First-principles data

SnMoO4 (I41md) was studied in r2SCAN, where its net moment equals 0.33 μB per atom. BaCrP2O7 (P-1) was studied in r²SCAN+U, where its net moment equals 0.00 μB per atom. BaMgHfSe4 (Pnma) was studied in r2SCAN, where its net moment equals 0.00 μB per atom. AlGa6As7 (R3, rhombohedral) was studied in r2SCAN, where its net moment equals 0.00 μB per atom.